Compound & Symmetry & Case & Functional & Result \\
\hline
Mo4RhPt3 & Amm2 & - & DFT (PBEsol) & wavenumber of the lowest-lying optical phonon at the Brillouin zone centre (negative if imaginary) 103.9 cm-1; EPC constant λ 0.330; electronic mean free path ℓ at 300 K 8.292 nm \\
hexagonal WS$_{2}$ & P$\bar{6}$m2, no. 187 & Re at the W position ($\mathrm{Re_{W}}$), site 2h at 1/3 2/3 0.32, in the growth that favours it most & r2SCAN+rVV10 with HSE06 band edges & formation energy (charge +1, Fermi level at VBM) 0.11 eV; formation energy (charge -1, Fermi level at VBM) 2.67 eV \\
Al$_{7}$Au$_{3}$Dy & R$\bar{3}$c, no. 167 & - & r2SCAN meta-GGA & PDOS(E$_{F}$) of dysprosium 5d orbitals per eV per atom of Dy 0.28; PDOS(E$_{F}$) of gold 5d orbitals per eV per atom of Au 0.035; PDOS(E$_{F}$) of aluminum 3p orbitals per eV per atom of Al 0.16 \\
tetragonal MgZr$_{2}$Sn & P4/mmm, no. 123 & - & r2SCAN meta-GGA & R(450 nm) 48 %; R(550 nm) 47 %; R(633 nm) 47 %; R(650 nm) 47 % \\